Formula; Space group; Functional; Remark; Result
Nb5CN4; R-3m; SevenNet-0 (machine-learned potential); -; "unit-cell volume (hexagonal axes) 334.4 Å³; number of formula units Z 3; volume per atom 11.15 Å³"
Cs4BeGa3Ti3O16As; P1, triclinic; r2SCAN meta-GGA; -; "unit-cell volume (28 atoms) 499.0 Å³; volume per atom 17.82 Å³"
YNi2B2C; Fmmm; SevenNet-0 (machine-learned potential); -; volume of the conventional unit cell (Z = 4) 261.2 Å³
Fe9F31; P1, triclinic; HSE06 hybrid DFT; -; "conventional cell volume (Z = 1) 536.0 Å³; volume per atom 13.40 Å³"
MnTa4Si2P; I4/mcm, tetragonal; r2SCAN meta-GGA; -; "volume of the conventional unit cell 473.6 Å³; number of atoms in the cell 32; volume per atom 14.80 Å³"
NbScSi; P4/nmm, tetragonal; r2SCAN meta-GGA; -; "unit cell volume 111.6 Å³; number of atoms in the cell 6"
WO3; Pnma, orthorhombic; HSE12s+SOC; doubtful; "volume of the unit cell 213.1 Å³; number of atoms in the cell 16; volume per atom 13.32 Å³"
AgLiLa4Mg6; Fmm2, orthorhombic; DFT (PBEsol); -; "volume of the unit cell 1257 Å³; number of formula units Z 4"
TaPt8; I4/mmm; r2SCAN meta-GGA; -; "unit cell volume 277.5 Å³; number of atoms in the cell 18; volume per atom 15.41 Å³"
Fe2N; Pbcn, orthorhombic; PET-OMat-S (machine-learned potential); -; unit cell volume (12 atoms) 110.9 Å³
NiIrScY; F-43m, cubic; DFT-LDA; -; volume of the unit cell (Z = 4) 270.8 Å³
GaFe4Hf3; R-3m, rhombohedral; rVV10; -; "unit-cell volume (hexagonal axes) 354.3 Å³; number of atoms in the cell 24"